Calculated properties

Calculations on R-3m Ba3As2O8(0001) on Pm-3m BaSnO3(100) with r²SCAN+rVV10 yield a separation work of 0.817 J/m2, a shortest interfacial contact distance of 2.18 angstrom and an interface dipole potential of -2.12 eV.